{"compound": "CuLuO2", "space_group": "R-3m", "method": "PBEsol", "cell volume (hexagonal axes) [Å³]": 172.6, "number of atoms in the cell": 12}
{"compound": "Ta8VMo3", "space_group": "I4mm", "method": "r2SCAN", "cell volume (Z = 2) [Å³]": 407.2, "volume per atom [Å³]": 16.97}
{"compound": "InGaS3", "space_group": "Pnnm", "method": "r2SCAN+rVV10", "cell volume (Z = 4) [Å³]": 446.8, "volume per atom [Å³]": 22.34}
{"compound": "Ni9Y2Zr", "space_group": "R-3m", "method": "r2SCAN", "cell volume (hexagonal axes) [Å³]": 493.9, "number of formula units Z": 3, "volume per atom [Å³]": 13.72}